Simulation summary

Task: estimate the r²SCAN with HSE06 band edges result for interstitial H in Li8TaNb7O24 (space group R3).
Answer: emission FWHM at 300 K for hole capture in charge state 0 0.62 eV

Q: What does r²SCAN with HSE06 band edges give for interstitial Li in Li8Nb2O9 (space group P-1) (remark: further charges may be stable)?
A: The emission FWHM at 300 K for hole capture in charge state 0 is 0.69 eV.

Task: estimate the r²SCAN with HSE06 band edges result for a Te antisite on the Mo site (Te_Mo) in monoclinic Mo1 O7 Te1 Zn2 (space group P21, monoclinic) (remark: further charges may be stable).
Answer: emission FWHM at 300 K for hole capture in charge state -2 0.56 eV

Q: What does r²SCAN with HSE06 band edges give for Be-site Al (Al_Be) in monoclinic B2 Be1 Na2 O5 (space group C2/c, monoclinic)?
A: The emission FWHM at 300 K for hole capture in charge state 0 is 1.13 eV.

Task: estimate the r²SCAN with HSE06 band edges result for interstitial Al in AlN (space group F-43m) (remark: further charges may be stable).
Answer: emission FWHM at 300 K for hole capture in charge state +2 0.39 eV

Q: What does r²SCAN+rVV10 with HSE06 band edges give for Se-site F (F_Se) in tetragonal Be1 Cd4 Se5 (space group I-4, tetragonal) (8g site at (0.09, 0.82, 0.78))?
A: The emission FWHM at 300 K for hole capture in charge state -1 is 0.40 eV.

Task: estimate the hybrid DFT (HSE06) result for Mo-site Mn (Mn_Mo) in powellite (CaMoO4) (remark: further charges may be stable).
Answer: FWHM at 300 K of the luminescence from electron capture by a centre of charge 0 0.74 eV

Task: estimate the r²SCAN with HSE06 band edges result for a H interstitial (H_i) in triclinic Cu1 O8 W2 Y1 (space group P-1, triclinic).
Answer: emission FWHM at 300 K for hole capture in charge state 0 0.54 eV

Q: What does r²SCAN with HSE06 band edges give for interstitial Li in CsLiSO4 (space group Pnma) (remark: further charges may be stable; The perfect crystal gains by a distortion that a defect or a carrier set off in another calculation, so it is probably unstable at 0 K, and these numbers are for the undistorted form)?
A: The emission FWHM at 300 K for hole capture in charge state 0 is 1.21 eV.

Task: estimate the r²SCAN with HSE06 band edges result for Fe on Zn's site in Sr2Zn2O2SeS (space group P3m1) (site 1c at 2/3 1/3 0.26).
Answer: FWHM at 300 K of the luminescence from electron capture by a centre of charge +1 0.44 eV

Q: What does r²SCAN with HSE06 band edges give for Ga-site vanadium in orthorhombic Ca1 Ga2 Se4 (space group Fddd, orthorhombic) (32h site at (0.08, 0.3, 0.25))?
A: The emission FWHM at 300 K for hole capture in charge state -1 is 0.35 eV.

Q: What does r²SCAN with HSE06 band edges give for a Zn vacancy defect (Va_Zn) in triclinic Bi1 O6 V1 Zn2 (space group P-1, triclinic) (Wyckoff site 2i, x = 0.28, y = 0.91, z = 0.59) (remark: further charges may be stable)?
A: The FWHM at 300 K of the luminescence from electron capture by a centre of charge -1 is 0.56 eV.